| crystal | space group | functional | result |
|---|---|---|---|
| trigonal MgS14Si2Y6 | P3, no. 143 | r2SCAN | Fröhlich coupling constant α for electrons 1.64; electron polaron binding energy 61 meV; electron-polaron mass m_pol 1.1 m_0; α_h 2.29; hole polaron stabilization energy 86 meV; hole effective mass including the polaron correction 3.1 m_0 |
| Rb2P2S6 | Immm | r²SCAN+rVV10 and r²SCAN | Fröhlich coupling constant α for electrons 2.33; electron polaron binding energy 52 meV; electron-polaron mass m_pol 1.3 m_0; α_h 2.95; hole polaron stabilization energy 65 meV; hole effective mass including the polaron correction 2.5 m_0 |
| cubic CoMnSiTi | F-43m, no. 216 | r2SCAN | Fröhlich coupling constant α for electrons 0.391; electron polaron binding energy 21 meV; electron-polaron mass m_pol 2.3 m_0; α_h 0.207; hole polaron stabilization energy 11 meV; hole effective mass including the polaron correction 0.69 m_0 |
| CsMgPO4 | P21/c | r2SCAN | Fröhlich coupling constant α for electrons 4.51; electron polaron binding energy 152 meV; electron-polaron mass m_pol 1.4 m_0; α_h 17.6; average LO phonon energy 32 meV |